DFT results

| formula | space group | functional | result |
|---|---|---|---|
| Zn₃MoZr₄ | Cmmm | r2SCAN | surface energy for the energetically favored orientation and termination 1.62 J/m^2; work function of the most stable termination of the lowest-energy surface 3.47 eV |
| CsSc4S6 | P21/m | r2SCAN | surface energy for the energetically favored orientation and termination 0.25 J/m^2 |